* tetragonal ordered Rb0.5K0.5LiSe [P4mm]: r2SCAN+rVV10 conventional cell volume 150.3 Å³, number of atoms in the cell 6